DFT results

Formula, Symmetry, System, Method, Remark, Result
NbW, "Cmmm, No. 65", at 10 GPa, DFT (PBEsol), -, N(E) within ~0.2 eV of EF 0.551 states/eV per atom; avg. Fermi velocity vF 8.353 10⁵ m/s; Drude plasma energy ħω_p averaged over directions 8.521 eV; direction-averaged ρλ 6.450 10⁻¹⁶ Ω m²
Pd2GaTe, "P21/c, No. 14", -, r2SCAN meta-GGA, -, Fermi-level DOS projected onto Pd 4d orbitals (per eV per Pd atom) 0.23; Fermi-level DOS projected onto Ga 4s orbitals (per eV per Ga atom) 0.10; Fermi-level DOS projected onto Ga 4p orbitals (per eV per Ga atom) 0.26; Fermi-level DOS projected onto Te 5s orbitals (per eV per Te atom) 0.031; Fermi-level DOS projected onto Te 5p orbitals (per eV per Te atom) 0.37
La3Pd3Te4, "I-43d, No. 220", -, r²SCAN+rVV10, -, DOS at EF with SOC 0.74 per eV per atom
Dy3Tl5, "Cmcm, No. 63", -, r2SCAN meta-GGA, "metallic, and in good metals electrons carry most of the heat", B/G 2.59; longitudinal wave velocity 2.82 km s⁻¹; transverse elastic wave velocity vt 1.42 km s⁻¹; average sound velocity 1.60 km s⁻¹; Debye temperature 160 K; minimum lattice contribution to the thermal conductivity 0.36 W m⁻¹ K⁻¹
Pb3Zn3SeTe5, "P3m1, No. 156", same cell size and shape as Cd3Zn3SeTe5, r2SCAN meta-GGA, -, mean NN distance 2.696 Å; average distance from the Pb site to its 4 nearest neighbors 2.951 Å
SrLaCuSe3, "Pnma, No. 62", -, r²SCAN+rVV10, -, mh* (∥ a) 0.71 m₀; effective hole mass parallel to b 1.5 m₀; effective hole mass along the crystallographic c axis 1.6 m₀
BiFeSbO6, P-3, -, HSE06 hybrid DFT, -, max abs(m) in Fe atomic spheres 3.98 μ_B; max abs(m) in O atomic spheres 0.12 μ_B
CaNiF4, "C2/c, No. 15", -, r²SCAN+U, -, volume magnetization μ0M 0.31 T
Ca6Sc15Th2HfO32, "Pm, No. 6", -, r2SCAN meta-GGA, -, average volume per atom 12.0 Å³ per atom
La3Y2TaN6, "C2/m, No. 12", -, r2SCAN meta-GGA, -, real dielectric function ε1(633 nm) 3.8; imaginary dielectric function ε2(633 nm) 1.6
Ga3S4, "P2/c, No. 13", -, r²SCAN+rVV10, -, net spin moment 0.00 μB per atom
AgFeF5, C2/c, -, r²SCAN+U, -, average volume per atom 14.0 Å³ per atom
TlFeS2, "C2/m, No. 12", -, r²SCAN + SOC, -, anisotropy constant K 0.18 MJ/m³; magneto-crystalline anisotropy energy E_MCA 0.11 meV per magnetic atom
Cs2RhOCl5, "Cmcm, No. 63", -, r²SCAN+rVV10, -, net spin moment 0.00 μB per atom
NaPb2ScO6, R3, -, r2SCAN meta-GGA, -, effective hole mass parallel to the ab plane 6.0 m₀; effective hole mass along the crystallographic c axis 5.9 m₀
VPbO2, "R-3m, No. 166", -, DFT-LDA, -, net spin moment 0.44 μB per atom